First-principles data

optB86b-vdW predicts that WC-type VN has a unit cell volume (2 atoms) of 16.99 Å³.

DFT-PBEsol gives SrPt3Si2 (P6_3/mmc, #194) a volume of the conventional unit cell of 218.7 Å³ and a number of formula units Z of 2.

DFT (LDA) predicts that L12 ZrRh3 has a cell volume (4 atoms) of 58.42 Å³ and a volume per atom of 14.60 Å³.

PBE0 predicts that cerussite (PbCO3) has a conventional cell volume (Z = 4) of 274.4 Å³.